First-principles data

Calculations on Ca3Ni6Sb4As2 [#71] with r²SCAN yield a calculated band gap of 0.0 eV.